compound & space group & case & functional & remark & result \\
\hline
Eu₂Ir₂GeC & Immm, orthorhombic & - & r2SCAN meta-GGA & - & nearest neighbours (Ir–C) 1.87 Å; nearest neighbours (Ir–Ge) 2.49 Å; nearest neighbours (Eu–C) 2.71 Å \\
Ni₄AuZn₅ & P4/mmm, tetragonal & - & r2SCAN meta-GGA & - & reflectance (450 nm) 39 %; reflectance (550 nm) 55 %; reflectance (633 nm) 63 %; reflectance (650 nm) 65 % \\
MgCd₂S₃ & Imm2, orthorhombic & Cd(S) center, site 2b at 0 0.5 0.27 & r2SCAN with HSE06 band edges & - & transition level above valence band (+3/+2) 0.26 eV; transition level below conduction band (+3/+2) 2.52 eV \\
ZnGeₓSi₁₋ₓP₂ (x = 0.875) & I4̄2d, tetragonal & random substitutional alloy & HSE06 hybrid DFT & - & gaps to the conduction edge at other points (zone-boundary point k = (0.5, 0.5, 0)) 2.13 eV \\
Rh3Se8 & R-3 & - & r2SCAN meta-GGA & - & field gradient Vzz (Rh) -3.67 ×10²¹ V/m²; field gradient's asymmetry (Rh) 0.70 \\
calcium iridate & R3̄c, rhombohedral & - & r2SCAN meta-GGA & - & mean field temperature 458 K; Curie Weiss temperature 458 K; magnon bandwidth 623 meV \\
BaCoIn₄ & Pmma, orthorhombic & - & r2SCAN meta-GGA & - & volume 25.3 Å³ per atom \\
ordered Sr₀.₅Ca₀.₅Cu & Amm2, orthorhombic & - & DFT (PBEsol) & without LO-TO splitting & top optical phonon 185 cm⁻¹ \\
LuCuO₂ & P6₃/mmc, hexagonal & -1.5% biaxial strain in the (10-10) plane & DFT (PBEsol) & - & lowest optical phonon at the zone centre (negative if imaginary) 20.52 cm⁻¹; mean electronic relative permittivity 5.299; long-wavelength refractive index (mean over directions) 2.302 \\
Ta₃Ga₂N₂ & P6̄m2, hexagonal & - & r2SCAN meta-GGA & - & density 12.49 g/cm³; energy above competing phases 129 meV/atom; cohesive energy 6.35 eV/atom; states at Fermi level 0.34 per eV per atom \\
LaRh₂Zn₃ & P6/mmm, hexagonal & +2% uniaxial strain along [1-100], other dimensions held & HSE06 hybrid DFT & - & calculated band gap 0.00 eV \\
Mg6GaO8 & Fm-3m & - & HSE06 hybrid DFT & - & sizes of the largest moments within atomic spheres (O) 0.16 μB \\